First-principles data

Calculations on rutile germanium oxide with DFT-r2SCAN yield a unit-cell volume (Z = 2) of 56.09 Å³. With r²SCAN+rVV10, we obtain for GeS2 (germanium(IV) sulfide) (space group #227) a unit-cell volume (48 atoms) of 925.0 Å³. With DFT-PBE, we obtain for Si4Ge3C (space group P-43m) a unit-cell volume (8 atoms) of 148.9 Å³. With DFT-r2SCAN, we obtain for Sc2HfAl (space group #123) a unit-cell volume (Z = 1) of 85.40 Å³. Calculations on SrCa4Pd (space group #71) with DFT-r2SCAN yield a unit-cell volume (24 atoms) of 930.0 Å³. Calculations on InGa4AsSb4 (space group #160) with PET-OMat-S (machine-learned potential) yield a unit-cell volume (hexagonal axes) of 902.6 Å³ and a number of formula units Z of 3. Calculations on LaY3Ag2 (space group #123) with DFT-r2SCAN yield a unit-cell volume (6 atoms) of 167.1 Å³. Calculations on SrZrBi2O8 (space group #12) with DFT-HSE06 yield a unit-cell volume (Z = 2) of 342.5 Å³.